DFT results

[r2SCAN] Ba2GeSe4 in Ama2: lowest optical phonon at the zone centre (negative if imaginary) = 31.27 cm⁻¹, mean electronic relative permittivity = 5.256, long-wavelength refractive index (mean over directions) = 2.293
[WC] ZnPbP2 in I-42d: formation energy = 0.05 eV/atom
[r2SCAN] ZrSeS in P-4m2, keeping the TiSeS lattice: mean distance to the nearest neighbour = 2.541 Å, mean distance from the Zr site to its 6 nearest neighbours = 2.574 Å
[r2SCAN] Ca3Ag4Sn2 in C2/m: mean Bader charge (Ca) = 1.40 e, mean Bader charge (Ag) = -0.73 e, mean Bader charge (Sn) = -0.65 e
[r2SCAN] K3LuIr2O9 in P63/mmc: sizes of spin moments (with spin-orbit coupling, Ir) = 0.87 μB
[PET-OMat-S (machine-learned potential)] Ba4SnPbBi5 in Pm: shear modulus (Hill average) = 12.69 GPa, Young's modulus (Hill average) = 33.22 GPa, highest zone-centre vibration of the computed cell = 118.2 cm⁻¹, energy of mixing from Ba4Sn2Bi5 and Ba4Pb2Bi5 in the P2/m structure = -0.167 meV/atom, Poisson's ratio (Hill average) = 0.309, longitudinal speed of sound in a polycrystal = 2.504 km/s
[r2SCAN] HfZrC in C2/m: density = 9.27 g/cm³, energy above competing phases = 41 meV/atom, cohesive energy = 7.28 eV/atom, states at Fermi level = 0.58 per eV per atom
[r2SCAN] CuCdAlTe3 in Cm (remark: signs depend on the cell's orientation): second-harmonic coefficient (d11) = 76.2 pm/V, second-harmonic coefficient (d33) = -52.8 pm/V, second-harmonic coefficient (d13) = -40.6 pm/V, second-harmonic coefficient (d12) = -36.5 pm/V, second-harmonic coefficient (d32) = 28.1 pm/V, second-harmonic coefficient (d31) = -3.35 pm/V
[r2SCAN] Ir2Ag in I4/mmm: theoretical band gap = 0.00 eV
[r2SCAN] TiBi in P63/mmc: density = 8.89 g/cm³
[LDA] B2 iron monosilicide(110) slab, t_film = 9.7 Å: work function = 5.21 eV
[r2SCAN shifted to the HSE06 gap] LuNbO4 in P2/c: onset of direct absorption at 1 per μm = 5.31 eV, theoretical onset above band gap = 0.34 eV, onset of direct absorption at 10 per μm = 5.62 eV, direct absorption at 589 nm = 0.00 per μm, efficiency of an ideal solar cell 0.5 μm thick by direct absorption = 0.0 %
[r2SCAN] LaAsS in Pnma: formation energy = -1.91 eV/atom
[r2SCAN] FePSe in P21/c, calculated at 300 K: frequency below which heat is carried (50%) = 107 cm-1, frequency below which heat is carried (90%) = 246 cm-1
[r2SCAN] 6H-zinc monoselenide: vibrational free energy (50 K) = 28 meV/atom, vibrational free energy (100 K) = 23 meV/atom, vibrational free energy (200 K) = 2 meV/atom, vibrational free energy (298 K) = -30 meV/atom, vibrational free energy (600 K) = -172 meV/atom, vibrational free energy (1000 K) = -420 meV/atom
[r2SCAN+rVV10] amorphous Si60H27C13 at 1.908 g/cm³ (remark: a learned potential made the glass; the alloy has partly unmixed): harmonic heat capacity (500 K) = 1.03 J/(g K), harmonic heat capacity (600 K) = 1.08 J/(g K)
[r2SCAN] La3S4 in I-43d: permittivity at 633 nm (ε1) = 4.8, permittivity at 633 nm (ε2) = 2.3
[r2SCAN+rVV10] Fm-3m ThP(100) on Pnma LaInO3(001): shortest distance across = 2.17 Å, interface dipole = -0.15 eV
[r2SCAN+U] Mn2In2O7 in Fd-3m: mean phonon frequency (Mn) = 344 cm-1, mean phonon frequency (In) = 145 cm-1, mean phonon frequency (O) = 455 cm-1
[MACE-MPA-0 (machine-learned potential)] In3B2P2As3 in R3m: lowest optical phonon at the zone centre (negative if imaginary) = 29.40 cm⁻¹
[Boltzmann equation in r2SCAN+rVV10] ordered MgSe0.2S0.8 in I4/mmm: share of the lattice thermal conductivity that is tunnelling between modes at 300 K by the Boltzmann equation in r2SCAN = 5.31 %, ratio of the best direction's lattice thermal conductivity to the worst's at 300 K by the Boltzmann equation in r2SCAN = 1.56, lattice thermal conductivity in its worst direction at 300 K by the Boltzmann equation in r2SCAN = 6.25 W/(m K), mean width of the phonons, as a share of their frequency, at 300 K by the Boltzmann equation in r2SCAN = 1.83 %, mean lattice thermal conductivity at 300 K by the Boltzmann equation in r2SCAN = 8.57 W/(m K)
[MS1] Ti2TaSi2 in P4/mbm, (100) surface, 10.0 Å film: theoretical band gap = 0.00 eV
[HSE06] a-Al2HfO5, cobalt-for-aluminum substitution (Co_Al) (remark: this method missed its lab check; a learned potential made the glass): standard deviation over sites of the vertical level above valence band (charge +1 to 0) = 0.49 eV, standard deviation over sites of the vertical level above valence band (charge 0 to -1) = 0.59 eV, standard deviation over sites of the vertical level above valence band (charge -1 to 0) = 0.22 eV, standard deviation over sites of the vertical level above valence band (charge -2 to -1) = 0.26 eV
[r2SCAN+rVV10] cadmium(II) selenide in P63/mmc: theoretical band gap = 0.68 eV [experiment: CdSe (P63mc): band gap = 1.74 eV (300 K)]